orthorhombic Cs2MoO4
functional: r2SCAN meta-GGA
cell volume: 649.6 Å³
number of formula units Z: 4
volume per atom: 23.20 Å³

ordered Mg0.2Cd0.8S (space group #82)
functional: r²SCAN+rVV10
cell volume (20 atoms): 489.6 Å³

FeCo2Ir6 (space group #162)
functional: DFT (PBEsol)
remark: not the ground state
cell volume (9 atoms): 117.6 Å³
volume per atom: 13.07 Å³

KRbTiF4Cl2 (space group #8)
functional: DFT (PBEsol)
cell volume: 364.4 Å³
number of formula units Z: 2

BaSrCa3Te5 (space group Cm)
functional: DFT (PBEsol)
cell volume (20 atoms): 683.6 Å³
volume per atom: 34.18 Å³

KBaNbO4 (space group #107)
functional: r2SCAN meta-GGA
cell volume (14 atoms): 218.7 Å³

Cs2CuAuBr6 (space group #139)
functional: HSE06 hybrid DFT
cell volume: 710.3 Å³
number of atoms in the cell: 20
volume per atom: 35.51 Å³

MgB2C2 (space group #58)
functional: r2SCAN meta-GGA
cell volume: 91.60 Å³
number of atoms in the cell: 10

In8AlGaAs10 (space group #6)
functional: DFT (PBEsol)
cell volume: 543.7 Å³
number of formula units Z: 1

GaAlP2 (space group #160)
functional: RPBE+D3
cell volume (hexagonal axes): 246.9 Å³
number of formula units Z: 3

NaTmS2 (space group #166)
functional: r2SCAN meta-GGA
cell volume (hexagonal axes, 12 atoms): 261.8 Å³

LaLuAl2O6 (space group Imm2)
functional: DFT-LDA
cell volume (20 atoms): 201.9 Å³
volume per atom: 10.10 Å³

pyrochlore Tl2Rh2O7
functional: SCAN
cell volume (Z = 8): 1042 Å³
volume per atom: 11.84 Å³

SrBiO3 (space group R3)
functional: DFT (PBEsol)
cell volume (hexagonal axes): 482.1 Å³
number of formula units Z: 6

SrCdAl4 (space group #65)
functional: SevenNet-l3i5 (machine-learned potential)
cell volume: 274.8 Å³
number of atoms in the cell: 12

Ag16ScIn7Al8Se32 (space group #82)
functional: HSEsol
cell volume (128 atoms): 3268 Å³